First-principles data

[r²SCAN] ordered Hf₀.₅Zr₀.₅O₂ in Pc, substitutional La on the Hf site neighboring substitutional Ta on the Hf site, ordered alloy (remark: the host may rearrange around La_Hf–Ta_Hf(+2); the host may rearrange around La_Hf(+1)): association energy (La_Hf• + Ta_Hf• ⇌ (La_Hf–Ta_Hf)••, isolated defects minus complex) = -0.03 eV
[r²SCAN] zinc-blende silicon carbide, substitutional P on the Si site neighboring a missing Si atom (remark: P_Si–v_Si can rearrange into a lower defect; v_Si can rearrange into a lower defect): association energy (P_Si• + v_Si′ ⇌ (P_Si–v_Si)×, isolated defects minus complex) = 0.58 eV